Simulation summary

| formula | symmetry | functional | mean interband ε2 from 800 to 2500 nm |
|---|---|---|---|
| Ti3CuZn2 | No. 123 | r²SCAN | 28 |
| YRh6Ga5 | No. 65 | r²SCAN | 24 |
| NaSr2 | No. 139 | r²SCAN | 24 |
| Hf6RuZn5 | No. 65 | r²SCAN | 39 |
| CuAu5 | No. 189 | r²SCAN | 6.7 |
| Li3AmP2 | No. 164 | r²SCAN | 8.1 |
| La2IrAgIn | No. 11 | r²SCAN | 39 |
| YZn2Sn | No. 123 | r²SCAN | 28 |
| Y3NiIn2Ga3 | No. 189 | r²SCAN | 35 |
| Ta3V8Al | No. 156 | r²SCAN | 57 |
| Au2AgIn | No. 119 | r²SCAN | 42 |
| NiAl | No. 12 | r²SCAN | 26 |
| ZrPd9Bi2 | P4/mmm | r²SCAN | 38 |
| NbPt14Zn | No. 123 | r²SCAN | 68 |
| ZrVAl | P4mm | r²SCAN | 42 |
| MgPd3Zn3 | No. 166 | r²SCAN | 45 |